Calculated properties

1. Li₂NbBiO₆ (R3̄, no. 148): PET-OMAD-S (machine-learned potential) cell volume V (hexagonal axes, Z = 3) 336.4 Å³
2. AgPbI3 (Cmc21): HSE06+D3 conventional cell volume 754.4 Å³, number of atoms in the cell 20